First-principles data

DFT-r2SCAN run on BaCu in P6_3/mmc, spin-orbit: if heavy finished: electrical resistivity due to phonon scattering at 300 K in the direction of highest conductivity (r²SCAN plus any spin-orbit coupling correction) = 31.49 micro-ohm cm, resistivity along the most resistive direction divided by that along the least resistive (r²SCAN, any spin-orbit correction included) = 1.06, phonon-limited resistivity at 77 K from the Ziman formula (r2SCAN, including any spin-orbit correction) = 6.84 micro-ohm cm, relative increase in electron-phonon resistivity with temperature at 300 K in r²SCAN (spin-orbit correction included, if any) = 0.343 % per K, τ_Drude (300 K, r2SCAN, SOC-corrected where applicable) = 21.2 fs, plasma energy ħω_p (r2SCAN) = 2.68 eV